crystal, space group, system, theory, lowest principal resistivity ρ_min at 300 K (phonon scattering only) [uOhm cm], ratio of the largest to the smallest principal resistivity, phonon contribution to the resistivity at 77 K from Ziman's formula with the r2SCAN functional and any spin-orbit coupling (SOC) correction [uOhm cm], "temperature coefficient of the phonon-limited resistivity at 300 K (r2SCAN, with any spin-orbit correction) [% per K]", "τ_Drude (300 K, r2SCAN, SOC-corrected where applicable) [fs]", "Drude plasma frequency from r2SCAN, SOC-corrected where applicable [eV]"
Ba2C12HF, P-6m2, spin-orbit: if heavy, r²SCAN, 6.68, 120.25, 1.50, 0.560, 25.5, 4.38